Computed values

| Compound | Space group | Theory | Remark | Result |
|---|---|---|---|---|
| BaAgFeF7 | Cc | r2SCAN+U | - | unit cell volume 575.6 Å³; number of formula units Z 4 |
| Cs3BO3 | P6_3/m | DFT-PBE | - | unit cell volume (Z = 2) 396.1 Å³ |
| zirconium iron arsenide Zr5Fe4As4 | R3m | DFT-r2SCAN | - | cell volume V (hexagonal axes) 677.4 Å³; number of formula units Z 3; volume per atom 17.37 Å³ |
| cadmium aluminum oxide CdAl2O4 | Cmcm | DFT-PBEsol | - | volume of the conventional unit cell (28 atoms) 266.6 Å³ |
| titanium ruthenium silicide Ti2RuSi2 | C2/m | TM | - | volume of the unit cell (10 atoms) 145.5 Å³; volume per atom 14.55 Å³ |
| molybdenum arsenide MoAs2 | Fd-3m | PET-MAD-S 1.6 (machine-learned potential) | - | unit cell volume (Z = 8) 1265 Å³ |
| Mo2SiC | P6_3/mmc | DFT-r2SCAN | - | cell volume 102.4 Å³; number of atoms in the cell 8 |
| AgPa3N4S2 | R3m | DFT-HSE06 | - | unit cell volume (hexagonal axes, 30 atoms) 509.4 Å³; volume per atom 16.98 Å³ |
| AgCu5Al2 | R-3m | EAM (force field) | - | volume of the unit cell (hexagonal axes) 332.1 Å³; number of formula units Z 3 |
| Li2SiTeO6 | R3 | mBEEF | - | unit cell volume (hexagonal axes, Z = 3) 295.5 Å³ |
| CdZn5O6 | Pmm2 | PET-OMAD-S (machine-learned potential) | - | unit-cell volume (12 atoms) 148.9 Å³; volume per atom 12.41 Å³ |
| manganese cobalt arsenide MnCo5As | P4/mmm | DFT-HSE06 | doubtful | cell volume (Z = 1) 95.23 Å³; volume per atom 13.60 Å³ |